We ran r2SCAN with spin–orbit coupling on n-type carriers in SnP2Se3S3 in No. 146 (remark: The undoped crystal's own electrons and holes change the coefficient by 10 μV/K or more up to 10¹⁸ per cm³ at 900 K, and the second set's often at heavier doping and lower temperature too. Those values hang on the gap, and on giving electrons and holes the same relaxation time. r2SCAN usually makes a gap too narrow. HSE06 gives these bands a gap of 1.51 eV) and found that its highest power factor over relaxation time (with a coefficient of at least 100 microvolt per K, 300 K) is 12 ×10¹⁰ W/(m K² s).